Calculated properties

Task: estimate the r2SCAN+rVV10 result for GaBa3As3 (Cmce).
Answer: mean atoms-in-molecules (AIM) charge on Ba 1.32 e, mean atoms-in-molecules (AIM) charge on Ga 0.50 e and mean atoms-in-molecules (AIM) charge on As -1.49 e

Q: What does r2SCAN+rVV10 give for TmOI (P4/nmm)?
A: The mean atoms-in-molecules (AIM) charge on Tm is 2.12 e, the mean atoms-in-molecules (AIM) charge on O is -1.41 e and the mean atoms-in-molecules (AIM) charge on I is -0.71 e.

Task: estimate the r2SCAN result for Al2Ni3Ca (P6/mmm).
Answer: mean atoms-in-molecules (AIM) charge on Ca 1.36 e, mean atoms-in-molecules (AIM) charge on Ni -1.46 e and mean atoms-in-molecules (AIM) charge on Al 1.51 e

Task: estimate the r2SCAN result for Sn3La6O2 (I4/mmm).
Answer: mean atoms-in-molecules (AIM) charge on La 1.46 e, mean atoms-in-molecules (AIM) charge on Sn -1.97 e and mean atoms-in-molecules (AIM) charge on O -1.43 e

Task: estimate the r2SCAN result for Al2Ni4NbSc (P4/mmm).
Answer: mean atoms-in-molecules (AIM) charge on Sc 1.53 e, mean atoms-in-molecules (AIM) charge on Nb 1.14 e, mean atoms-in-molecules (AIM) charge on Ni -1.32 e and mean atoms-in-molecules (AIM) charge on Al 1.31 e

Task: estimate the r2SCAN+rVV10 result for Ag15Nb2V3S20 (P-42m).
Answer: mean atoms-in-molecules (AIM) charge on Ag 0.42 e, mean atoms-in-molecules (AIM) charge on Nb 1.80 e, mean atoms-in-molecules (AIM) charge on V 1.55 e and mean atoms-in-molecules (AIM) charge on S -0.73 e

Q: What does r2SCAN give for Ta8NbMo2 (C2/m)?
A: The mean atoms-in-molecules (AIM) charge on Ta is 0.15 e, the mean atoms-in-molecules (AIM) charge on Nb is 0.14 e and the mean atoms-in-molecules (AIM) charge on Mo is -0.66 e.

Task: estimate the r2SCAN result for ReAcK2N4 (I-4).
Answer: mean atoms-in-molecules (AIM) charge on K 0.82 e, mean atoms-in-molecules (AIM) charge on Ac 2.09 e, mean atoms-in-molecules (AIM) charge on Re 2.26 e and mean atoms-in-molecules (AIM) charge on N -1.49 e

Task: estimate the r2SCAN result for Rh2CoY6 (P21/c).
Answer: mean atoms-in-molecules (AIM) charge on Y 1.23 e, mean atoms-in-molecules (AIM) charge on Co -2.15 e and mean atoms-in-molecules (AIM) charge on Rh -2.62 e

Q: What does r2SCAN give for CaLaCuSn (F-43m)?
A: The mean atoms-in-molecules (AIM) charge on Ca is 1.34 e, the mean atoms-in-molecules (AIM) charge on La is 1.32 e, the mean atoms-in-molecules (AIM) charge on Cu is -0.94 e and the mean atoms-in-molecules (AIM) charge on Sn is -1.72 e.

Task: estimate the r2SCAN result for ZnRhCoNb (F-43m).
Answer: mean atoms-in-molecules (AIM) charge on Nb 1.26 e, mean atoms-in-molecules (AIM) charge on Co -0.29 e, mean atoms-in-molecules (AIM) charge on Rh -1.12 e and mean atoms-in-molecules (AIM) charge on Zn 0.14 e

Q: What does r2SCAN give for LaNb(PO4)2(SO4) (Cc)?
A: The mean atoms-in-molecules (AIM) charge on La is 2.36 e, the mean atoms-in-molecules (AIM) charge on Nb is 2.98 e, the mean atoms-in-molecules (AIM) charge on P is 3.89 e, the mean atoms-in-molecules (AIM) charge on S is 4.14 e and the mean atoms-in-molecules (AIM) charge on O is -1.44 e.

Task: estimate the r2SCAN+rVV10 result for C7H7BrO2 (P21).
Answer: mean atoms-in-molecules (AIM) charge on C 0.27 e, mean atoms-in-molecules (AIM) charge on H 0.08 e, mean atoms-in-molecules (AIM) charge on O -1.16 e and mean atoms-in-molecules (AIM) charge on Br -0.16 e

Task: estimate the r2SCAN result for Cu3Sr2Ge5 (Ibam).
Answer: mean atoms-in-molecules (AIM) charge on Sr 1.38 e, mean atoms-in-molecules (AIM) charge on Cu -0.21 e and mean atoms-in-molecules (AIM) charge on Ge -0.42 e

Task: estimate the r2SCAN result for orthorhombic InLaO3.
Answer: mean atoms-in-molecules (AIM) charge on La 2.15 e, mean atoms-in-molecules (AIM) charge on In 1.94 e and mean atoms-in-molecules (AIM) charge on O -1.36 e

Task: estimate the r2SCAN+rVV10 result for Ba3GeN (C2/m).
Answer: mean atoms-in-molecules (AIM) charge on Ba 1.16 e, mean atoms-in-molecules (AIM) charge on Ge -1.65 e and mean atoms-in-molecules (AIM) charge on N -1.84 e